Compound	Space group	Method	Remark	Result
ZrSnSe4 (zirconium tin selenide)	P-4m2, No. 115	PBE	-	volume of the conventional unit cell (6 atoms) 157.1 Å³
Ru3GaGe2 (ruthenium gallium germanide)	P4/mmm, No. 123	r²SCAN	-	volume of the conventional unit cell 81.24 Å³; number of atoms in the cell 6
CsLuCl2Br2	R3m, No. 160	PBEsol	-	volume of the conventional unit cell (hexagonal axes) 582.7 Å³; number of atoms in the cell 18
Sr2PbNbO6	P4/mmm	MACE-MPA-0 (machine-learned potential)	-	volume of the conventional unit cell 153.9 Å³; number of formula units Z 1
CsBaI3 (cesium barium iodide)	Pnma, No. 62	r²SCAN	-	volume of the conventional unit cell 1016 Å³; number of formula units Z 4; volume per atom 50.79 Å³
HfCo4Ge3	I4/mmm	r²SCAN	doubtful: it relaxed to a cell whose proportions differ from the given one's by over 8%	volume of the conventional unit cell (16 atoms) 205.9 Å³
NiMnHTeO6	P21	r2SCAN+U	-	volume of the conventional unit cell 197.8 Å³; number of formula units Z 2
Ta14AuS2	I4/mmm	r²SCAN	-	volume of the conventional unit cell (Z = 2) 619.5 Å³
CaBi2O6 (calcium bismuth oxide)	P42/mnm, No. 136	r²SCAN	-	volume of the conventional unit cell 254.0 Å³; number of atoms in the cell 18
intermetallic Ti3Ta	Cmcm, No. 63	r²SCAN	-	volume of the conventional unit cell 278.7 Å³; number of formula units Z 4
intermetallic Co2Be3	R-3m, No. 166	r²SCAN	-	volume of the conventional unit cell (hexagonal axes) 130.2 Å³; number of formula units Z 3; volume per atom 8.680 Å³
intermetallic BaAu2	P6/mmm, No. 191	r²SCAN	-	volume of the conventional unit cell (Z = 1) 85.17 Å³
δ′-NbN	P63/mmc	SevenNet-0 (machine-learned potential)	-	volume of the conventional unit cell (Z = 2) 43.81 Å³
AgH (silver monohydride)	P63mc, No. 186	PBEsol	-	volume of the conventional unit cell (4 atoms) 43.54 Å³
Ge9Si	R3m, No. 160	r²SCAN	-	volume of the conventional unit cell (hexagonal axes) 677.6 Å³; number of formula units Z 3
In9Se8 (indium selenide)	R-3m, No. 166	r2SCAN+rVV10	-	volume of the conventional unit cell (hexagonal axes, Z = 3) 1604 Å³